Calculated properties

Pd2Pt intermetallic [I4/mmm]; r2SCAN with spin–orbit coupling; theoretical limit of the magnetic energy product (BH)_max: 13 kJ/m³; spin magnetisation: 0.26 T